Computed values

CsTaF3 (space group Pm-3m)
functional: r2SCAN meta-GGA
E_form: -2.02 eV per atom

Sc3Ni2Ga (space group P4/mmm, No. 123)
functional: r2SCAN meta-GGA
E_form: -0.53 eV per atom

In5AlAs6 (space group P3m1, No. 156)
functional: DFT (PBEsol)
E_form: -0.21 eV per atom

AuTa2F12 (space group P-1)
functional: r²SCAN+rVV10
E_form: -2.98 eV per atom

PtTeSe4 (space group C2/m, No. 12)
functional: rVV10
E_form: -0.12 eV per atom

La4Se3S3 (space group Pmc2_1, No. 26)
functional: DFT (PBEsol)
E_form: -2.14 eV per atom

α-Nb2C (space group Pnma, No. 62)
functional: rVV10
E_form: -0.46 eV per atom
experimental value: Nb2C (phase not stated): formation enthalpy = -194.97 kJ/mol (298 K)

ZnGa7 (space group Fm-3m, No. 225)
functional: r2SCAN meta-GGA
E_form: 0.14 eV per atom

tetragonal SrHfO3 (space group I4/mcm, No. 140)
functional: DFT (PBEsol)
E_form: -3.51 eV per atom
experimental value: SrHfO3 (monoclinic): formation enthalpy = -1827 kJ/mol

RbLi4Zn3F12 (space group Im-3)
functional: r2SCAN meta-GGA
E_form: -2.69 eV per atom

Sn3O2 (space group C2221)
functional: r²SCAN+rVV10
E_form: -1.13 eV per atom

Ba8Pt3S (space group R-3m, No. 166)
functional: PET-OMAD-S (machine-learned potential)
E_form: -0.73 eV per atom